Calculated properties

Crystal; Symmetry; Functional; Result
Hf3Zr2TiCu6; Cmm2; PET-MAD-S 1.6 (machine-learned potential); "cell volume 396.3 Å³; number of formula units Z 2"
ZnIn2Te4; I-42m; PET-OMat-S (machine-learned potential); "unit cell volume 496.0 Å³; number of formula units Z 2; volume per atom 35.43 Å³"